Within PBEsol+DMFT, ordered Ta3.5Nb0.5N3 in C2/m is found to have an electronic heat capacity coefficient of 5.152 mJ/(mol K²). ordered Cd0.75Zn0.25Se in P-43m was studied in r²SCAN+rVV10, where its 300 K volume equals 26.92 Å³ per atom, its density at 300 K equals 5.54 g/cc, its bulk modulus K0 in the static approximation equals 57 GPa, its B(0 K) equals 56 GPa, its B(300 K) equals 56 GPa and its isobaric heat capacity at 300 K equals 48.0 J/(mol K). a-W-Ni (36 at.% Ni, balance W) was studied in DFT (r2SCAN) (remark: a learned potential made the glass; some cells are partly ordered), where its S_vib at T = 300 K equals 4.26 k_B per atom and its energy of zero-point motion equals 29.4 meV per atom. Y6Ge2As3Se in C2/m was studied in DFT (r2SCAN), where its energy above the convex hull equals 47 meV per atom, its cohesive energy of the solid equals 5.21 eV per atom, its DOS(EF) equals 0.29 per eV per atom, its Sommerfeld constant without mass enhancement equals 8.3 mJ/(mol K²) and its crystal density equals 5.47 g/cc.